Simulation summary

ordered Cd<sub>0.2</sub>Zn<sub>0.8</sub>S [P3m1], interstitial Zn, under the most favorable growth conditions for the defect by r2SCAN with HSE06 band edges (remark: further charges may be stable) -> formation energy ΔE<sub>f</sub> with the Fermi level at the center of the bandgap 2.22 eV
La<sub>2</sub>NBr<sub>2</sub>F [Ibam], F on the N site, under the most favorable growth conditions for the defect by r2SCAN with HSE06 band edges (remark: further charges may be stable) -> formation energy ΔE<sub>f</sub> with the Fermi level at the center of the bandgap -2.22 eV
Ba<sub>2</sub>P<sub>2</sub>S<sub>6</sub> [P2<sub>1</sub>/c], substitutional Cl impurity at the S site, 4e site at (0.14, 0.21, 0.96), most favorable growth conditions for the defect by r2SCAN+rVV10 with HSE06 band edges -> formation energy ΔE<sub>f</sub> with the Fermi level at the center of the bandgap 1.38 eV
TiSnO<sub>4</sub> [Cm], substitutional F impurity at the O site, 2a site at x = 0.12, y = 0, z = 0.78, growth conditions giving the lowest defect formation energy by r2SCAN with HSE06 band edges (remark: further charges may be stable) -> formation energy ΔE<sub>f</sub> with the Fermi level at the center of the bandgap -1.01 eV
dolomite-type MgSn(BO<sub>3</sub>)<sub>2</sub>, substitutional Li impurity at the Mg site, under the most favorable growth conditions for the defect by r2SCAN with HSE06 band edges (remark: further charges may be stable) -> formation energy ΔE<sub>f</sub> with the Fermi level at the center of the bandgap 0.74 eV
zircon-type ScVO<sub>4</sub> [I4<sub>1</sub>/amd], substitutional N impurity at the O site, under the most favorable growth conditions for the defect by r2SCAN with HSE06 band edges (remark: further charges may be stable) -> formation energy ΔE<sub>f</sub> with the Fermi level at the center of the bandgap 3.54 eV
SrCaZnP<sub>2</sub> [Cmc2<sub>1</sub>], P vacancy, 4a site at x = 0, y = 0.42, z = 0.8, growth conditions giving the lowest defect formation energy by r2SCAN with HSE06 band edges (remark: further charges may be stable) -> formation energy ΔE<sub>f</sub> with the Fermi level at the center of the bandgap 1.03 eV
SrAs<sub>2</sub>O<sub>6</sub> [P-31m], substitutional Si impurity at the As site, under the most favorable growth conditions for the defect by r2SCAN with HSE06 band edges -> formation energy ΔE<sub>f</sub> with the Fermi level at the center of the bandgap 1.29 eV
SrLaSbTe [R3m], Te vacancy, under the most favorable growth conditions for the defect by r2SCAN+rVV10 with HSE06 band edges (remark: further charges may be stable) -> formation energy ΔE<sub>f</sub> with the Fermi level at the center of the bandgap 0.38 eV
HgZn<sub>2</sub>S<sub>3</sub> [Fdd2], S vacancy, 16b site (0.02, 0.42, 0.62), under growth conditions most favorable to the defect by r2SCAN with HSE06 band edges (remark: further charges may be stable) -> formation energy ΔE<sub>f</sub> with the Fermi level at the center of the bandgap 1.34 eV
Bi<sub>2</sub>O<sub>2</sub>(SeO<sub>4</sub>) [Ccce], substitutional Sn impurity at the Bi site, Δμ from equilibrium with the host's decomposition products by r2SCAN with HSE06 band edges (remark: further charges may be stable) -> formation energy ΔE<sub>f</sub> with the Fermi level at the center of the bandgap 2.35 eV
Ga<sub>7</sub>Se<sub>10</sub> [R32], substitutional Cl impurity at the Se site, 9d (0.59, 0, 0), at the defect's most favourable chemical potentials by r2SCAN+rVV10 with HSE06 band edges (remark: further charges may be stable) -> formation energy ΔE<sub>f</sub> with the Fermi level at the center of the bandgap 0.88 eV
hexagonal CuLa3Se7Sn [P63], Er substitutional on La, under the most favorable growth conditions for the defect by r2SCAN+rVV10 with HSE06 band edges (remark: further charges may be stable) -> formation energy ΔE<sub>f</sub> with the Fermi level at the center of the bandgap 0.34 eV
Sr<sub>7</sub>Hf(BO<sub>3</sub>)<sub>6</sub> [R-3], substitutional Li impurity at the Sr site, Wyckoff position 18f (0.04, 0.46, 0.32), at the chemical potential limit most favorable to the defect by r2SCAN with HSE06 band edges (remark: further charges may be stable) -> formation energy ΔE<sub>f</sub> with the Fermi level at the center of the bandgap 0.29 eV
Zn2SeS [P-4m2], Se on Zn's site, in the growth that favours it most by r2SCAN with HSE06 band edges -> formation energy ΔE<sub>f</sub> with the Fermi level at the center of the bandgap 1.96 eV
anhydrite (CaSO<sub>4</sub>), substitutional La impurity at the Ca site, under the most favorable growth conditions for the defect by r2SCAN with HSE06 band edges -> formation energy ΔE<sub>f</sub> with the Fermi level at the center of the bandgap 0.80 eV
BiMg<sub>2</sub>O<sub>2</sub>(PO<sub>4</sub>) [Pnma], O vacancy, 8d (0.0, 0.5, 0.83), at the defect's most favourable chemical potentials by r2SCAN with HSE06 band edges (remark: further charges may be stable) -> formation energy ΔE<sub>f</sub> with the Fermi level at the center of the bandgap 1.69 eV
InO [I4/mmm], interstitial H atom, under the most favorable growth conditions for the defect by r2SCAN with HSE06 band edges -> formation energy ΔE<sub>f</sub> with the Fermi level at the center of the bandgap 1.08 eV
HfGeO4 [I41/a], interstitial Ge, in the growth that favours it most by r2SCAN with HSE06 band edges (remark: further charges may be stable) -> formation energy ΔE<sub>f</sub> with the Fermi level at the center of the bandgap 5.25 eV
Ca<sub>2</sub>ZrO<sub>4</sub> [Pbam], substitutional Al impurity at the Zr site, under the most favorable growth conditions for the defect by r2SCAN with HSE06 band edges -> formation energy ΔE<sub>f</sub> with the Fermi level at the center of the bandgap 0.65 eV
ordered Ba<sub>0.5</sub>Ca<sub>0.5</sub>O [Pnma], substitutional La impurity at the Ca site, under the most favorable growth conditions for the defect by r2SCAN with HSE06 band edges (remark: further charges may be stable) -> formation energy ΔE<sub>f</sub> with the Fermi level at the center of the bandgap -1.11 eV
K<sub>2</sub>Au<sub>2</sub>SnS<sub>4</sub> [P-1], K vacancy, most favourable growth environment for this defect, position 2i, (x, y, z) = (0.03, 0.26, 0.08) by r2SCAN+rVV10 with HSE06 band edges (remark: further charges may be stable) -> formation energy ΔE<sub>f</sub> with the Fermi level at the center of the bandgap 0.55 eV
α-quartz SiO<sub>2</sub>, substitutional H impurity at the O site, under the most favorable growth conditions for the defect by r2SCAN with HSE06 band edges -> formation energy ΔE<sub>f</sub> with the Fermi level at the center of the bandgap 2.27 eV
ordered Mg<sub>0.75</sub>Cd<sub>0.125</sub>Zn<sub>0.125</sub>O [P4/mmm], substitutional F impurity at the O site, 2e site at (0, 0.5, 0.5), most favorable growth conditions for the defect by r2SCAN with HSE06 band edges (remark: further charges may be stable) -> formation energy ΔE<sub>f</sub> with the Fermi level at the center of the bandgap 0.94 eV
La<sub>2</sub>CuGaSe<sub>5</sub> [Cmc2<sub>1</sub>], substitutional Mg impurity at the La site, 4a site at x = 0, y = 0.12, z = 0, growth conditions giving the lowest defect formation energy by r2SCAN+rVV10 with HSE06 band edges -> formation energy ΔE<sub>f</sub> with the Fermi level at the center of the bandgap 1.34 eV
spinel MgSc2Se4 [Fd-3m], interstitial Sc, in the growth that favours it most by r2SCAN with HSE06 band edges -> formation energy ΔE<sub>f</sub> with the Fermi level at the center of the bandgap 0.02 eV
PbZrO<sub>3</sub> [Pbam], substitutional N impurity at the O site, Wyckoff position 4f (0, 0.5, 0.27), growth conditions most favorable for the defect by r2SCAN with HSE06 band edges -> formation energy ΔE<sub>f</sub> with the Fermi level at the center of the bandgap 2.78 eV
β-Ca<sub>2</sub>SiO<sub>4</sub>, substitutional P impurity at the Si site, under the most favorable growth conditions for the defect by r2SCAN with HSE06 band edges (remark: further charges may be stable) -> formation energy ΔE<sub>f</sub> with the Fermi level at the center of the bandgap -0.24 eV
ZnO, substitutional Si impurity at the Zn site, under the most favorable growth conditions for the defect by r2SCAN with HSE06 band edges (remark: further charges may be stable) -> formation energy ΔE<sub>f</sub> with the Fermi level at the center of the bandgap -1.54 eV
BaSrGeS4 [P21/m], S vacancy, site 4f at 0.5 0.01 0.25, in the growth that favours it most by r2SCAN+rVV10 with HSE06 band edges (remark: further charges may be stable; By its imaginary polar vibration the perfect crystal would distort at 0 K, and these numbers are for the undistorted form) -> formation energy ΔE<sub>f</sub> with the Fermi level at the center of the bandgap 1.12 eV
Th2S5 [Pbcn], Th vacancy, in the growth that favours it most by r2SCAN with HSE06 band edges (remark: further charges may be stable) -> formation energy ΔE<sub>f</sub> with the Fermi level at the center of the bandgap 0.49 eV
Aurivillius-phase Bi<sub>2</sub>W<sub>2</sub>O<sub>9</sub> [Pbcn], substitutional N impurity at the O site, 8d (0.09, 0.47, 0.99), at the defect's most favourable chemical potentials by r2SCAN with HSE06 band edges -> formation energy ΔE<sub>f</sub> with the Fermi level at the center of the bandgap 2.72 eV